Calculations on substitutional Zr on the Y site (ZrY) in orthorhombic AlSr2Te5Y in Cmc21 (in the growth environment that most promotes this defect) with r²SCAN+rVV10 with HSE06 band edges (remark: further charges may be stable) yield a formation energy with the Fermi level at midgap of 0.22 eV. Calculations on the H interstitial (H_i) in tetragonal As4BeSn2Zn in I-4 (in the growth environment that most promotes this defect) with r²SCAN with HSE06 band edges yield a formation energy with the Fermi level at midgap of 1.78 eV. Calculations on substitutional Li on the Be site (LiBe) in orthorhombic Be2CdSe3 in Fdd2 (Wyckoff 8a (0, 0, 0.5), at the chemical potential limit that most favors the defect) with r²SCAN with HSE06 band edges (remark: further charges may be stable) yield a formation energy with the Fermi level at midgap of -0.71 eV. Calculations on an O vacancy (VO) in orthorhombic CaO3Ti in Pnma (Wyckoff 4c, x = 0.48, y = 0.25, z = 0.58, in the chemical potential limit that most favors the defect) with r²SCAN with HSE06 band edges (remark: further charges may be stable; By its imaginary polar vibration the perfect crystal would distort at 0 K, and these numbers are for the undistorted form) yield a formation energy with the Fermi level at midgap of -2.69 eV. Calculations on In on Cd's site in CdZnSe2 in R3m (in the growth that favours it most) with r²SCAN+rVV10 with HSE06 band edges yield a formation energy with the Fermi level at midgap of -0.34 eV. With r²SCAN with HSE06 band edges, we obtain for interstitial O in monoclinic AlNbO4 in C2/m (in the growth that favours it most) a formation energy with the Fermi level at midgap of 2.44 eV. With r²SCAN with HSE06 band edges, we obtain for a N antisite on the Al site (NAl) in hexagonal Al5C3N in P63/mmc (Wyckoff 4f, x = 1/3, y = 2/3, z = 0.05, chemical potentials most favourable to this defect) (remark: further charges may be stable) a formation energy with the Fermi level at midgap of 5.74 eV. Calculations on Y on Ca's site in LiCaYBr6 in P-31c (in the growth that favours it most) with r²SCAN+rVV10 with HSE06 band edges (remark: further charges may be stable) yield a formation energy with the Fermi level at midgap of -0.97 eV. Calculations on substitutional La on the Ga site (LaGa) in wurtzite GaN in P63mc (in the growth environment that most promotes this defect) with r²SCAN with HSE06 band edges yield a formation energy with the Fermi level at midgap of 2.49 eV. With r²SCAN+rVV10 with HSE06 band edges, we obtain for S on Cl's site in tetragonal BiOCl in P4/nmm (in the growth that favours it most) (remark: further charges may be stable) a formation energy with the Fermi level at midgap of 0.97 eV. With r²SCAN+rVV10 with HSE06 band edges, we obtain for a Sb vacancy (VSb) in orthorhombic CuS5Sb2Sc in Cmc21 (Wyckoff 4a (0, 0.35, 0.78), at the chemical potential limit that most favors the defect) (remark: further charges may be stable) a formation energy with the Fermi level at midgap of 1.63 eV. Calculations on an O vacancy (VO) in trigonal N8O6P6Sr3 in P-3 (reservoirs: phases into which the host would decompose) with r²SCAN with HSE06 band edges (remark: further charges may be stable) yield a formation energy with the Fermi level at midgap of 1.10 eV. With r²SCAN with HSE06 band edges, we obtain for an Al vacancy (VAl) in hexagonal AlBBaF2O3 in P-62c (in the growth environment that most promotes this defect) a formation energy with the Fermi level at midgap of 1.85 eV. With r²SCAN+rVV10 with HSE06 band edges, we obtain for substitutional As on the Ge site (AsGe) in monoclinic BaGeS4Si in P21/m (in the growth environment that most promotes this defect) (remark: further charges may be stable) a formation energy with the Fermi level at midgap of 1.34 eV. Calculations on S on O's site in wurtzite BeO in P63mc (in the growth that favours it most) with r²SCAN with HSE06 band edges (remark: further charges may be stable) yield a formation energy with the Fermi level at midgap of 3.21 eV. With r²SCAN with HSE06 band edges, we obtain for the H interstitial (H_i) in monoclinic BaHf2O5 in C2/m (in the growth environment that most promotes this defect) a formation energy with the Fermi level at midgap of 0.46 eV. With r²SCAN with HSE06 band edges, we obtain for substitutional Ce on the Ga site (CeGa) in beta-Ga2O3 in C2/m (Wyckoff position 4i (0.34, 0, 0.19), at the chemical potential limit that most favours the defect) (remark: further charges may be stable) a formation energy with the Fermi level at midgap of 0.77 eV. Calculations on Ce on Sn's site in SnGe3O8 in Immm (in the growth that favours it most) with r²SCAN with HSE06 band edges yield a formation energy with the Fermi level at midgap of 2.67 eV. Calculations on substitutional Sb on the Sn site (SbSn) in tetragonal perovskite O3SnSr (in the growth environment that most promotes this defect) with r²SCAN with HSE06 band edges yield a formation energy with the Fermi level at midgap of -1.24 eV. Calculations on interstitial Bi in AgBi4F13 in I-4 (in the growth that favours it most) with r²SCAN with HSE06 band edges (remark: further charges may be stable) yield a formation energy with the Fermi level at midgap of 4.49 eV. With r²SCAN with HSE06 band edges, we obtain for N on Zn's site in Sr2ZnN2 in I4/mmm (in the growth that favours it most) (remark: further charges may be stable) a formation energy with the Fermi level at midgap of 1.69 eV. With r²SCAN+rVV10 with HSE06 band edges, we obtain for interstitial Bi (Bi_i) in rhombohedral BiI3 (reservoirs: phases into which the host would decompose) (remark: further charges may be stable) a formation energy with the Fermi level at midgap of 0.82 eV. With r²SCAN+rVV10 with HSE06 band edges, we obtain for substitutional Br on the Te site (BrTe) in orthorhombic Ga2Te5 in Cmc21 (Wyckoff 4a (0, 0.14, 0.57), at the chemical potential limit that most favors the defect) a formation energy with the Fermi level at midgap of 0.62 eV. With r²SCAN with HSE06 band edges, we obtain for La on Mg's site in LaMg2NbN4 in Pmn21 (in the growth that favours it most) (remark: further charges may be stable) a formation energy with the Fermi level at midgap of 0.15 eV.